First-principles data

At the HSE06 with independent particles, at long wavelengths level, CuInGeSe4 (I-4) (wavelength: 228) shows a static refractive index (HSE06, independent-particle approximation) of 2.70 and a static-limit birefringence Δn(0) at the HSE06 independent-particle level of 0.035.